Simulation summary

- CoTl deposited on amorphous Al₂O₃: r²SCAN (remark: a learned potential made the glass; this method failed a lab check: effective work function on HfO₂) effective work function 3.889 eV
- In₃Ti deposited on amorphous Al₂O₃: r²SCAN (remark: a learned potential made the glass; this method failed a lab check: effective work function on HfO₂) effective work function 4.080 eV
- Ru₃Tl deposited on amorphous Al₂O₃: r²SCAN (remark: a learned potential made the glass; this method failed a lab check: effective work function on HfO₂) effective work function 4.144 eV
- Ir₃Al deposited on amorphous HfO₂: r²SCAN (remark: a learned potential made the glass; this method failed a lab check: effective work function on HfO₂) effective work function 4.43 eV
- crystalline Nb₃W deposited on amorphous Al₂O₃: r²SCAN (remark: a learned potential made the glass; this method failed its lab check) effective work function 4.033 eV
- largely disordered LuPd deposited on amorphous HfO₂, with 4.5 interfacial O atoms per nm²: r²SCAN (remark: a learned potential made the glass; this method failed its lab check) effective work function 3.461 eV
- crystalline Sc deposited on amorphous ZrO₂: r²SCAN (remark: a learned potential made the glass; this method failed its lab check) effective work function 3.345 eV
- crystalline TaAlC₂ deposited on amorphous HfSiO₄, with 7 interfacial O atoms per nm²: r²SCAN (remark: a learned potential made the glass; this method failed its lab check) effective work function 4.164 eV